Calculated properties

formula	symmetry	system	functional	result
TlVF8	Amm2	on the lattice of TlNbF8	DFT (PBEsol)	calculated energy band gap 1.53 eV
Dion–Jacobson layered perovskite CsLaNb2O7	-	-	GW (G0W0 from r²SCAN)	calculated energy band gap 3.41 eV
orthorhombic CuPd3Ti	Cmcm	-	r2SCAN meta-GGA	formation enthalpy -0.50 eV per atom
monoclinic Al3Mo	C2/m	-	r2SCAN meta-GGA	single-crystal elastic constant C44 128 GPa; single-crystal elastic constant C55 94.3 GPa; single-crystal elastic constant C66 132 GPa; single-crystal elastic constant C15 2.0 GPa; single-crystal elastic constant C25 -1.3 GPa; single-crystal elastic constant C35 -23.0 GPa
orthorhombic AlBa4Si3	Pmm2	-	r2SCAN meta-GGA	density of states at the Fermi level 0.31 per eV per atom
C10H14CdN4O4	P-1	-	r²SCAN+rVV10	single-crystal elastic constant C11 37.8 GPa; single-crystal elastic constant C12 12.0 GPa; single-crystal elastic constant C13 11.6 GPa; single-crystal elastic constant C22 20.8 GPa; single-crystal elastic constant C23 8.1 GPa; single-crystal elastic constant C33 20.6 GPa
tetragonal Si2VW2	P4/mbm	-	SevenNet-0 (machine-learned potential)	bulk modulus 184 GPa
ErCoC2	Amm2	-	r2SCAN meta-GGA	average on-site force constant of Er 149 N/m; average on-site force constant of Co 254 N/m; average on-site force constant of C 355 N/m